1. In3Te4 in R-3m: PBEsol+SOC superconducting gap 0.027 meV, London penetration depth 73 nm, coherence length 4100 nm, Sommerfeld coefficient with phonon enhancement 5.0 mJ/(K² mol of formula units), states of both spins at Fermi level 0.21 per eV per atom, plasma energy 3.2 eV
2. Ta4Nb4Ru in I4/mmm: r²SCAN superconducting gap 0.87 meV, gap spread 40 %, London penetration depth 47 nm, coherence length 62 nm, Sommerfeld coefficient with phonon enhancement 38 mJ/(K² mol of formula units), states of both spins at Fermi level 1.00 per eV per atom
3. CdI2-type titanium ditelluride: PBEsol+SOC superconducting gap 0.018 meV, London penetration depth 70 nm, coherence length 3800 nm, Sommerfeld coefficient with phonon enhancement 5.1 mJ/(K² mol of formula units), states of both spins at Fermi level 0.53 per eV per atom, plasma energy 3.3 eV
4. cubic Laves phase TaCr2: r²SCAN superconducting gap 1.2 meV, gap spread 26 %, London penetration depth 62 nm, coherence length 30 nm, Sommerfeld coefficient with phonon enhancement 11 mJ/(K² mol of formula units), states of both spins at Fermi level 0.91 per eV per atom
5. La7Ni16 in I-42m: r²SCAN superconducting gap 0.040 meV, London penetration depth 130 nm, coherence length 650 nm, Sommerfeld coefficient with phonon enhancement 50 mJ/(K² mol of formula units), states of both spins at Fermi level 0.64 per eV per atom, plasma energy 1.8 eV
6. Ti8ON7 in Fm-3m: r²SCAN superconducting gap 1.3 meV, gap spread 44 %, London penetration depth 55 nm, coherence length 45 nm, Sommerfeld coefficient with phonon enhancement 24 mJ/(K² mol of formula units), states of both spins at Fermi level 0.38 per eV per atom
7. BaPdPtSb2 in I4/mmm: r²SCAN superconducting gap 0.053 meV, London penetration depth 63 nm, coherence length 1700 nm, Sommerfeld coefficient with phonon enhancement 6.0 mJ/(K² mol of formula units), states of both spins at Fermi level 0.36 per eV per atom, plasma energy 3.7 eV
8. Sc3Ge7 in Cmmm: r²SCAN superconducting gap 0.21 meV, gap spread 61 %, London penetration depth 52 nm, coherence length 450 nm, Sommerfeld coefficient with phonon enhancement 11 mJ/(K² mol of formula units), states of both spins at Fermi level 0.31 per eV per atom